First-principles data

With HSE12, we obtain for As3Ga2In8PSb6 [Pm] (remark: doubtful: it includes the strain energy of another functional's geometry) an energy of mixing from GaIn4As2Sb3 and GaIn4P2Sb3 in the R3m structure of 0.512 meV/atom.